Calculated properties

PbNiSi₂O₆ in C2/c
functional: r2SCAN+U
energy separation to the next valence band of the same spin: 0.00 eV

NbRu₃O₈ in C2/m, external pressure of 10 GPa
functional: WC
DOS within ~0.4 eV of EF: 0.665 states/eV per atom

IrPtB in Fdd2
functional: DFT (r2SCAN)
bulk resistivity times mean free path along the axis where the product is largest: 26.1 ×10⁻¹⁶ Ω m²

La₂CoCuAg in P2₁/m
functional: DFT (r2SCAN)
number of electrons in occupied 3d states per Cu atom: 9.7
mean energy of the filled copper 3d states measured from the Fermi level: -3.17 eV
number of electrons in occupied 4d states per Ag atom: 9.8
mean energy of the filled silver 4d states measured from the Fermi level: -5.13 eV